At the r²SCAN+rVV10 level, Ra2MgCl6 [P21/c, No. 14] shows a calculated E_gap of 5.7 eV. According to r²SCAN+rVV10, Hg3As2S6 [P-3] has a calculated E_gap of 1.6 eV. According to DFT-HSE06, Hf3TiPd2 [P4mm] (-1.6% biaxial strain in the (001) plane) has a calculated E_gap of 0.0 eV. According to DFT-HSE06, Ba2AuAs2 [C2/m, No. 12] has a calculated E_gap of 0.0 eV.